{"formula": "Al3NiPtRh", "sg": "P3m1, trigonal", "case": "-3% isotropic strain within the (0001) plane", "xc": "PBEsol+DMFT", "maximum long-time d-shell magnetic moment in the paramagnetic phase [Bohr magnetons]": 0.089, "largest instantaneous d-shell magnetic moment [Bohr magnetons]": 1.082, "quasiparticle mass enhancement": 1.134}
{"formula": "B2 TiNi", "case": "under 16 GPa", "xc": "PBEsol+DMFT", "maximum long-time d-shell magnetic moment in the paramagnetic phase [Bohr magnetons]": 0.200, "largest instantaneous d-shell magnetic moment [Bohr magnetons]": 1.650, "quasiparticle mass enhancement": 1.270}
{"formula": "Ni3Pt2Pd2Mn", "sg": "I4mm, tetragonal", "case": "1/1 superlattice", "xc": "PBEsol+DMFT", "maximum long-time d-shell magnetic moment in the paramagnetic phase [Bohr magnetons]": 3.870, "largest instantaneous d-shell magnetic moment [Bohr magnetons]": 3.989}
{"formula": "Rh2AlSc", "sg": "Fm-3m, cubic", "xc": "PBEsol+DMFT", "maximum long-time d-shell magnetic moment in the paramagnetic phase [Bohr magnetons]": 0.000, "largest instantaneous d-shell magnetic moment [Bohr magnetons]": 1.168, "quasiparticle mass enhancement": 1.033}